At the r2SCAN+U shifted to the HSE06 gap level, gamma-LiO5V2 shows a static index of refraction (electronic only) of 2.19, an optical dielectric constant of 4.80, a refractive index n (λ = 589 nm) of 2.67, an optical birefringence (λ → ∞) of 0.415, a Δn(589 nm) of 1.314 and a direct absorption edge (α = 1 μm⁻¹) of 2.22 eV.

According to DFT-r2SCAN, Mg2Sc [P6/mmm] has an imaginary part of the interband dielectric function at 3 eV of 5.3 and an imaginary part of the interband dielectric function at 5 eV of 5.0.

According to r2SCAN+U, Ac5Np2O12 [P1] has a magnetic moment per atom of 0.3 μB/atom.

At the DFT-r2SCAN level, Ag5Pd5Sn2 [Pmm2] (Pmm2 chemical order, 58% hetero-pairs) shows a V/N of 17 A^3/atom.

At the DFT-r2SCAN level, AlN [R3m] shows a maximum Pockels coefficient r_max of 1.60 pm/V, a maximum n³r of 14.2 pm/V and a highest n³r normalized by the relative permittivity in the field direction of 1.70 pm/V.

According to r2SCAN + SOC, AsLaPd [P6_3/mmc] (remark: The undoped crystal's own electrons and holes change the coefficient by 10 μV/K or more up to 10²⁰ per cm³ at 300 K, up to 10²⁰ at 600 K and up to 10²⁰ at 900 K, and the second set's often at heavier doping and lower temperature too. Those values, of which some even have their sign reversed, hang on the overlap, and on giving electrons and holes the same relaxation time. r2SCAN can close a real gap. HSE06 gives these bands no gap) has a thermoelectric power of the undoped crystal at 300 K of -8 μV/K and a thermoelectric power of the undoped crystal at 600 K of -1 μV/K.

According to DFT-r2SCAN, CdLa2O6Rh [P2_1/c] has a m(Rh) of 0.54 μ_B.

According to DFT-r2SCAN, Pt8V [I4/mmm] (remark: the magnetic order is undecided) has a magnetic moment per atom of 0.0 μB/atom.

At the DFT-r2SCAN level, a (201) slab of CsF4Sb [Pbam] (terminated by a half-occupied layer of F, with F beneath) shows a filled surface-state level above Ev of 0.14 eV, an energy of the lowest unoccupied surface state below the CBM of 0.58 eV and a direction-averaged surface stress (tensile positive) of 0.1 N/m.

According to DFT-r2SCAN, Ti4Mn2N [Fd-3m] has an elastic shear modulus of 83 GPa and an E of 203 GPa.

According to PET-MAD-S 1.6 (machine-learned potential), Ba8Ga2Zn [C2/m] (remark: without LO-TO splitting) has a highest optical phonon frequency at Γ of 112 cm-1.

According to r2SCAN+rVV10, ordered W0.25Mo0.75TeSe [P3m1] (remark: without LO-TO splitting) has a highest optical phonon frequency at Γ of 342 cm-1.

At the DFT-r2SCAN level, Ir5Y6Zn [Immm] shows a plasma energy ħω_p of 3.93 eV, an rms band velocity at the Fermi level of 5.20 ×10⁵ m/s, a ρλ of 17.5 ×10⁻¹⁶ Ω m², a lowest free-carrier plasma energy of 3.80 eV, a maximum plasma energy ħω_p of 4.12 eV and a ρλ along the most favorable axis of 16.7 ×10⁻¹⁶ Ω m².

According to r2SCAN+rVV10 with HSE06 band edges, YCuS2 (100) on SnSe (010) [Cmcm] has a valence band discontinuity ΔEv (positive if higher in YCuS2) of -1.40 eV and a conduction band discontinuity ΔEc (positive if higher in YCuS2) of 0.759 eV.

At the r2SCAN+rVV10 level, Pt (001) in contact with Re-terminated rhenium diboride-structured ReB2 (0001) shows a work of separation of 5.44 J/m², an effective work of adhesion min(W_sep, 2γ_metal) of 5.00 J/m², a Young contact angle θY of 0 degrees and an interfacial distance of 2.06 angstrom.

At the HSE03 level, HfPtZn [Cmcm] shows a lowest ω_opt(Γ) (< 0 if imaginary) of 63.57 cm-1.

At the DFT-r2SCAN level, Ni2PtGe4 [R-3m] shows a V/N of 15 A^3/atom.

At the DFT-r2SCAN level, LaRu4Sc5 [P4/mmm] shows a R(450 nm) of 42 %, a R(550 nm) of 46 %, a R(633 nm) of 46 % and a R(650 nm) of 47 %.

At the DFT-PBEsol level, Al3Co5 [Cmmm] shows an elastic shear modulus of 81 GPa and an E of 214 GPa.

At the r2SCAN-L level, CsMgP3Zn3 [Pmm2] shows an average electron effective mass of 0.27 m0.

According to DFT-r2SCAN, the 237Np Mössbauer spectrum of Li2SrNpBr8 [P-1] has a neptunium isomer shift referenced to NpAl2 of -1 mm/s.

At the r2SCAN+rVV10 level, AuBiRb2 [Cmcm] shows a bulk modulus of 17 GPa.

According to DFT-r2SCAN, AsCeOSe2 [P2_1/m] has a current spin polarization of -23 %.

At the EAM (force field) level, Cu2Pd [C2/m] shows a lowest ω_opt(Γ) (< 0 if imaginary) of 103.6 cm-1.